First-principles data

tetragonal BaPd₂Sb₂ (I4/mmm, #139) by r2SCAN+rVV10 => field gradient Vzz (Ba) -2.03 ×10²¹ V/m², field gradient's asymmetry (Ba) 0.00, quadrupole coupling size (Ba) 11.6 MHz, highest NQR line (Ba) 5.80 MHz, field gradient Vzz (Pd) 1.13 ×10²¹ V/m², field gradient's asymmetry (Pd) 0.00
orthorhombic MoTi₃CN (Amm2, #38) by HISS => calculated band gap 0.00 eV
monoclinic Cu₅Zn₄Te₃O₁₈ (C2/c, #15) by DFT-r2SCAN => energy above hull 31 meV/atom, cohesive energy 3.89 eV/atom, density 6.17 g/cm³, formation energy with spin-orbit coupling -1.104 eV/atom
CuCo2F6 (P42/mnm) by r2SCAN+U (remark: elastically unstable) => elastic constant (C11) 129 GPa, elastic constant (C12) 109 GPa, elastic constant (C13) 97.0 GPa, elastic constant (C33) 198 GPa, elastic constant (C44) -13.1 GPa, elastic constant (C66) 94.7 GPa
orthorhombic Al₅P₂As₃ (Imm2, #44) by DFT-r2SCAN => lattice constant a 3.956 Å, lattice constant b 19.79 Å, lattice constant c 5.589 Å, density 3.201 g/cm³, mean distance to the nearest neighbour 2.402 Å, mean distance from Al to its 4 nearest neighbours 2.422 Å
orthorhombic Gd₃NbO₇ (Cmcm, #63) by DFT-r2SCAN => gap slope with pressure -9.7 meV/GPa, calculated gap slope with log volume 1.38 eV, calculated least direct gap slope with log volume 2.23 eV, log moment slope with log volume 0.02, hydrostatic bulk modulus 142 GPa
Ba2Zn4In3Al (P-4m2) by DFT-r2SCAN => plasma frequency 5.05 eV, rms Fermi velocity 7.75 ×10⁵ m/s, resistivity times mean free path 15.4 ×10⁻¹⁶ Ω m², lowest plasma frequency 4.29 eV, highest plasma frequency 5.39 eV, resistivity times mean free path along best axis 13.3 ×10⁻¹⁶ Ω m²
trigonal MgSn₄As₅ (P3m1, #156) by r2SCAN+rVV10 => band centre from the Fermi level (filled shells, As 4p) -2.86 eV
tetragonal K₂NaTiOF₅(100) surface (I4mm, #107), 5.9 Å thick film by DFT-r2SCAN => surface energy 0.44 J/m²
a-(ZnO)₀.₇₅(SiO₂)₀.₂₅ by r2SCAN+rVV10 (remark: a learned potential made the glass) => Cahill-Pohl minimum thermal conductivity at 300 K 0.98 W/(m K), Cahill-Pohl minimum thermal conductivity at high temperature 1.1 W/(m K), longitudinal speed of sound 5.34 km/s, transverse speed of sound 2.67 km/s
monoclinic MoPO₅ (C2/c, #15), external pressure of 4 GPa by PBEsol+DMFT => largest lasting moment of a d shell in the paramagnet 0.742 μB, largest instantaneous moment of a d shell 1.675 μB, mass enhancement of the quasiparticles 1.949
WMoSi4 (P4/mmm) by DFT-r2SCAN => shear modulus 202.5 GPa, Young's modulus 468 GPa
triclinic Ti₆Ni₅Ga (P1̄, #2) by DFT-r2SCAN => elastic constant (C44) 55.3 GPa, elastic constant (C55) 50.1 GPa, elastic constant (C66) 45.7 GPa, elastic constant (C14) 0.8 GPa, elastic constant (C15) 7.2 GPa, elastic constant (C16) 8.5 GPa
RbSrMnBr5 (C2/c) by r2SCAN with spin–orbit coupling => magnetic anisotropy constant 0.037 MJ/m³, magnetic anisotropy energy 0.069 meV per magnetic atom, spin magnetisation 0.20 T
Ba6La2Al4O15 (Cmc21) by DFT-r2SCAN => density 5.76 g/cm³, cohesive energy 6.11 eV/atom
rhombohedral Sr₂LaIrO₆ (R3̄, #148) by DFT-r2SCAN => shear modulus 40.0 GPa, Young's modulus 109 GPa, Poisson ratio 0.36, density 6.75 g/cm³, hydrostatic bulk modulus 128 GPa, universal anisotropy index 1.9